Simulation summary

formula & symmetry & method & result \\
\hline
Ti5Ru6Sn & Immm & r²SCAN & ħω_p (intraband, unscreened) 1.61 eV; smallest principal Drude plasma energy ħω_p 1.38 eV; energy of the lowest-lying plasmon 14.85 eV; solar absorptance of an opaque sample 43 %; visible light transmission (VLT) through a 10 nm film 10 %; hyperbolic spectral bandwidth Δ(ħω) 0.00 eV \\
Au$_{4}$MgZn$_{2}$ & I4/mmm & r²SCAN & ħω_p (intraband, unscreened) 7.01 eV; smallest principal Drude plasma energy ħω_p 6.32 eV; localized surface plasmon resonance quality factor −ε$_{1}$/ε$_{2}$ at 633 nm 1.3; solar absorptance of an opaque sample 21 %; visible light transmission (VLT) through a 10 nm film 27 %; hyperbolic spectral bandwidth Δ(ħω) 0.00 eV \\
NaBa3Ru2O9 & P63/mmc & r²SCAN & ħω_p (intraband, unscreened) 0.43 eV; smallest principal Drude plasma energy ħω_p 0.03 eV; energy of the lowest-lying plasmon 0.61 eV; transparency window width above the plasmon energy 0.80 eV; solar absorptance of an opaque sample 79 %; visible light transmission (VLT) through a 10 nm film 78 % \\
Y6Sn2ON & Fm-3m & r²SCAN & ħω_p (intraband, unscreened) 3.92 eV; energy of the lowest-lying plasmon 2.12 eV; transparency window width above the plasmon energy 0.00 eV; localized surface plasmon resonance quality factor −ε$_{1}$/ε$_{2}$ at 633 nm 0.86; solar absorptance of an opaque sample 48 %; visible light transmission (VLT) through a 10 nm film 61 % \\
LaCu4As3 & P4/mmm & r²SCAN & ħω_p (intraband, unscreened) 4.21 eV; smallest principal Drude plasma energy ħω_p 3.98 eV; energy of the lowest-lying plasmon 14.99 eV; localized surface plasmon resonance quality factor −ε$_{1}$/ε$_{2}$ at 633 nm 0.13; solar absorptance of an opaque sample 46 %; visible light transmission (VLT) through a 10 nm film 43 % \\
Ga$_{2}$RuSr$_{2}$ & C2/m & r²SCAN & ħω_p (intraband, unscreened) 2.63 eV; smallest principal Drude plasma energy ħω_p 1.66 eV; energy of the lowest-lying plasmon 11.67 eV; localized surface plasmon resonance quality factor −ε$_{1}$/ε$_{2}$ at 633 nm 0.12; solar absorptance of an opaque sample 47 %; visible light transmission (VLT) through a 10 nm film 33 % \\
AuC$_{2}$V$_{4}$Zn & P$\bar{6}$m2 & r²SCAN & ħω_p (intraband, unscreened) 2.92 eV; smallest principal Drude plasma energy ħω_p 2.81 eV; energy of the lowest-lying plasmon 12.50 eV; solar absorptance of an opaque sample 41 %; visible light transmission (VLT) through a 10 nm film 17 %; hyperbolic spectral bandwidth Δ(ħω) 0.00 eV \\
MgPd$_{9}$Sn$_{2}$ & P4/mmm & r²SCAN & ħω_p (intraband, unscreened) 3.75 eV; smallest principal Drude plasma energy ħω_p 3.59 eV; localized surface plasmon resonance quality factor −ε$_{1}$/ε$_{2}$ at 633 nm 0.26; solar absorptance of an opaque sample 36 %; visible light transmission (VLT) through a 10 nm film 17 %; hyperbolic spectral bandwidth Δ(ħω) 0.00 eV \\
GaHfIrMg & F$\bar{4}$3m & r²SCAN & ħω_p (intraband, unscreened) 3.70 eV; energy of the lowest-lying plasmon 13.70 eV; solar absorptance of an opaque sample 47 %; visible light transmission (VLT) through a 10 nm film 30 %; average interband ε₂ between 800 and 2500 nm 36 \\
Mn$_{7}$O$_{12}$Y & Im$\bar{3}$ & r2SCAN+U & ħω_p (intraband, unscreened) 2.52 eV; energy of the lowest-lying plasmon 1.84 eV; transparency window width above the plasmon energy 0.00 eV; solar absorptance of an opaque sample 67 %; visible light transmission (VLT) through a 10 nm film 84 %; average interband ε₂ between 800 and 2500 nm 9.9 \\
Ag$_{2}$Au$_{2}$GaMg & Pmc2$_{1}$ & r²SCAN & ħω_p (intraband, unscreened) 6.46 eV; smallest principal Drude plasma energy ħω_p 5.85 eV; localized surface plasmon resonance quality factor −ε$_{1}$/ε$_{2}$ at 633 nm 1.5; solar absorptance of an opaque sample 20 %; visible light transmission (VLT) through a 10 nm film 29 %; hyperbolic spectral bandwidth Δ(ħω) 0.00 eV \\
S$_{2}$Sc$_{2}$Y & R$\bar{3}$m & r²SCAN & ħω_p (intraband, unscreened) 2.64 eV; smallest principal Drude plasma energy ħω_p 2.55 eV; energy of the lowest-lying plasmon 17.90 eV; localized surface plasmon resonance quality factor −ε$_{1}$/ε$_{2}$ at 633 nm 0.58; solar absorptance of an opaque sample 45 %; visible light transmission (VLT) through a 10 nm film 47 % \\
Ag$_{3}$Mg$_{2}$Sc$_{2}$ & R$\bar{3}$m & r²SCAN & ħω_p (intraband, unscreened) 3.44 eV; smallest principal Drude plasma energy ħω_p 3.12 eV; energy of the lowest-lying plasmon 9.88 eV; localized surface plasmon resonance quality factor −ε$_{1}$/ε$_{2}$ at 633 nm 0.47; solar absorptance of an opaque sample 39 %; visible light transmission (VLT) through a 10 nm film 37 % \\
Hf5Al2C3 & R-3m & r²SCAN & ħω_p (intraband, unscreened) 3.86 eV; smallest principal Drude plasma energy ħω_p 1.81 eV; energy of the lowest-lying plasmon 17.88 eV; solar absorptance of an opaque sample 49 %; visible light transmission (VLT) through a 10 nm film 32 %; hyperbolic spectral bandwidth Δ(ħω) 0.00 eV \\
BaIn$_{4}$La & F$\bar{4}$3m & r²SCAN & ħω_p (intraband, unscreened) 3.90 eV; energy of the lowest-lying plasmon 10.98 eV; localized surface plasmon resonance quality factor −ε$_{1}$/ε$_{2}$ at 633 nm 0.06; solar absorptance of an opaque sample 37 %; visible light transmission (VLT) through a 10 nm film 20 %; average interband ε₂ between 800 and 2500 nm 47 \\
Ni$_{2}$PtTa & Cmcm & r²SCAN & ħω_p (intraband, unscreened) 3.37 eV; smallest principal Drude plasma energy ħω_p 2.89 eV; energy of the lowest-lying plasmon 15.18 eV; solar absorptance of an opaque sample 41 %; visible light transmission (VLT) through a 10 nm film 13 %; hyperbolic spectral bandwidth Δ(ħω) 0.00 eV \\
AlGeSc & Cmcm & r²SCAN & ħω_p (intraband, unscreened) 4.07 eV; smallest principal Drude plasma energy ħω_p 3.43 eV; energy of the lowest-lying plasmon 16.22 eV; solar absorptance of an opaque sample 45 %; visible light transmission (VLT) through a 10 nm film 20 %; hyperbolic spectral bandwidth Δ(ħω) 0.00 eV \\
PbSnY & Cmcm & r²SCAN & ħω_p (intraband, unscreened) 5.41 eV; smallest principal Drude plasma energy ħω_p 4.57 eV; energy of the lowest-lying plasmon 13.52 eV; localized surface plasmon resonance quality factor −ε$_{1}$/ε$_{2}$ at 633 nm 0.41; solar absorptance of an opaque sample 34 %; visible light transmission (VLT) through a 10 nm film 26 % \\
AgCu$_{4}$ & Pmmn & r²SCAN & ħω_p (intraband, unscreened) 8.53 eV; smallest principal Drude plasma energy ħω_p 8.06 eV; localized surface plasmon resonance quality factor −ε$_{1}$/ε$_{2}$ at 633 nm 1.6; solar absorptance of an opaque sample 18 %; visible light transmission (VLT) through a 10 nm film 42 %; hyperbolic spectral bandwidth Δ(ħω) 0.00 eV \\
SrMg2Zn2Ga2 & R-3m & r²SCAN & ħω_p (intraband, unscreened) 4.32 eV; smallest principal Drude plasma energy ħω_p 2.99 eV; energy of the lowest-lying plasmon 11.83 eV; solar absorptance of an opaque sample 44 %; visible light transmission (VLT) through a 10 nm film 15 %; hyperbolic spectral bandwidth Δ(ħω) 0.00 eV \\
Mg$_{4}$Pd$_{2}$Sn$_{5}$ & P2/m & r²SCAN & ħω_p (intraband, unscreened) 6.06 eV; smallest principal Drude plasma energy ħω_p 4.67 eV; energy of the lowest-lying plasmon 13.31 eV; localized surface plasmon resonance quality factor −ε$_{1}$/ε$_{2}$ at 633 nm 0.98; solar absorptance of an opaque sample 21 %; visible light transmission (VLT) through a 10 nm film 18 % \\
CaPd$_{2}$Zn$_{4}$ & P4$_{2}$/mnm & r²SCAN & ħω_p (intraband, unscreened) 6.36 eV; smallest principal Drude plasma energy ħω_p 5.74 eV; energy of the lowest-lying plasmon 11.60 eV; localized surface plasmon resonance quality factor −ε$_{1}$/ε$_{2}$ at 633 nm 0.45; solar absorptance of an opaque sample 33 %; visible light transmission (VLT) through a 10 nm film 32 % \\
Ga$_{2}$Se$_{2}$Zr$_{5}$ & Cmce & r²SCAN & ħω_p (intraband, unscreened) 1.97 eV; smallest principal Drude plasma energy ħω_p 1.86 eV; energy of the lowest-lying plasmon 18.30 eV; solar absorptance of an opaque sample 47 %; visible light transmission (VLT) through a 10 nm film 28 %; hyperbolic spectral bandwidth Δ(ħω) 0.00 eV \\
AlMgSc$_{2}$ & P4/mmm & r²SCAN & ħω_p (intraband, unscreened) 3.36 eV; energy of the lowest-lying plasmon 13.15 eV; localized surface plasmon resonance quality factor −ε$_{1}$/ε$_{2}$ at 633 nm 0.18; solar absorptance of an opaque sample 41 %; visible light transmission (VLT) through a 10 nm film 23 %; hyperbolic spectral bandwidth Δ(ħω) 0.00 eV \\
Au$_{3}$Ba$_{4}$ & C2/m & r²SCAN & ħω_p (intraband, unscreened) 2.41 eV; smallest principal Drude plasma energy ħω_p 2.07 eV; energy of the lowest-lying plasmon 2.97 eV; transparency window width above the plasmon energy 0.36 eV; localized surface plasmon resonance quality factor −ε$_{1}$/ε$_{2}$ at 633 nm 1.1; solar absorptance of an opaque sample 41 % \\
Mn$_{2}$SiTi & P4/mmm & r²SCAN & ħω_p (intraband, unscreened) 4.14 eV; smallest principal Drude plasma energy ħω_p 3.30 eV; energy of the lowest-lying plasmon 19.41 eV; solar absorptance of an opaque sample 45 %; visible light transmission (VLT) through a 10 nm film 20 %; hyperbolic spectral bandwidth Δ(ħω) 0.00 eV \\
Au$_{4}$GaY & P2/m & r²SCAN & ħω_p (intraband, unscreened) 5.41 eV; smallest principal Drude plasma energy ħω_p 4.85 eV; energy of the lowest-lying plasmon 11.33 eV; localized surface plasmon resonance quality factor −ε$_{1}$/ε$_{2}$ at 633 nm 0.87; solar absorptance of an opaque sample 29 %; visible light transmission (VLT) through a 10 nm film 27 % \\
Ac$_{2}$LiPt$_{4}$Si$_{3}$ & P$\bar{4}$m2 & r²SCAN & ħω_p (intraband, unscreened) 3.86 eV; smallest principal Drude plasma energy ħω_p 2.64 eV; energy of the lowest-lying plasmon 13.37 eV; localized surface plasmon resonance quality factor −ε$_{1}$/ε$_{2}$ at 633 nm 0.10; solar absorptance of an opaque sample 45 %; visible light transmission (VLT) through a 10 nm film 38 % \\
ordered AgGa$_{2.5}$Al$_{2.5}$ & C2/m & r²SCAN & ħω_p (intraband, unscreened) 7.10 eV; smallest principal Drude plasma energy ħω_p 6.31 eV; energy of the lowest-lying plasmon 13.43 eV; localized surface plasmon resonance quality factor −ε$_{1}$/ε$_{2}$ at 633 nm 1.7; solar absorptance of an opaque sample 13 %; visible light transmission (VLT) through a 10 nm film 9 % \\
MoNb$_{14}$Pt & P4/mmm & r²SCAN & ħω_p (intraband, unscreened) 6.48 eV; smallest principal Drude plasma energy ħω_p 6.37 eV; energy of the lowest-lying plasmon 11.31 eV; localized surface plasmon resonance quality factor −ε$_{1}$/ε$_{2}$ at 633 nm 0.36; solar absorptance of an opaque sample 31 %; visible light transmission (VLT) through a 10 nm film 17 % \\
Ru2TaIn & P4/mmm & r²SCAN & ħω_p (intraband, unscreened) 2.15 eV; smallest principal Drude plasma energy ħω_p 1.12 eV; energy of the lowest-lying plasmon 14.12 eV; solar absorptance of an opaque sample 48 %; visible light transmission (VLT) through a 10 nm film 15 %; hyperbolic spectral bandwidth Δ(ħω) 0.00 eV \\
CuLaNO & P4/nmm & r²SCAN & ħω_p (intraband, unscreened) 1.74 eV; smallest principal Drude plasma energy ħω_p 0.23 eV; energy of the lowest-lying plasmon 13.10 eV; solar absorptance of an opaque sample 73 %; visible light transmission (VLT) through a 10 nm film 70 %; hyperbolic spectral bandwidth Δ(ħω) 0.11 eV \\